Crystal & Space group & Functional & Result \\
\hline
Pb2HfRuO6 & C2/m & SevenNet-l3i5 (machine-learned potential) & cell volume (20 atoms) 267.6 Å³ \\
nickel ruthenium silicide Ni3RuSi8 & No. 221 & PET-OMat-S (machine-learned potential) & cell volume (12 atoms) 165.1 Å³ \\
Fr3As2Cl9 & No. 62 & r²SCAN & cell volume 1782 Å³; number of formula units Z 4 \\
intermetallic TaNbMoAu & No. 216 & r²SCAN & cell volume 275.7 Å³; number of atoms in the cell 16; volume per atom 17.23 Å³ \\